Computed values

Within DFT-r2SCAN, Re3P4 in C2/m is found to have a bare plasma frequency ω_pl of 3.44 eV, a square root of the mean-square Fermi velocity of 4.33 ×10⁵ m/s, a ρ·λ of 19.3 ×10⁻¹⁶ Ω m², a minimum plasma energy ħω_p of 2.36 eV, a max. plasma freq. of 4.73 eV and a best-axis ρλ of 11.5 ×10⁻¹⁶ Ω m².
Within r2SCAN shifted to the HSE06 gap, Ra2MgWO6 in Fm-3m is found to have a direct-transition absorption onset at α = 10 × 10⁴ cm⁻¹ of 4.86 eV, a 589 nm absorption coefficient due to k-conserving transitions of 0.00 per μm and an ideal solar cell efficiency η (thickness L = 0.5 μm, direct absorption) of 0.0 %.
Within DFT-r2SCAN, Zn3BeSe4 in P-43m is found to have a root-mean-square displacement of Zn along one axis at 0 K of 0.047 Å, a root-mean-square displacement of Be along one axis at 0 K of 0.071 Å and a root-mean-square displacement of Se along one axis at 0 K of 0.041 Å.
Electrons in the conduction band of Ca2Mg2As2O in I4/mmm was studied in HSE06 + SOC, where its S (600 K, doping 1e+18 cm⁻³) equals -443 uV/K, its S (600 K, doping 1e+19 cm⁻³) equals -250 uV/K and its S (600 K, doping 1e+20 cm⁻³) equals -93 uV/K.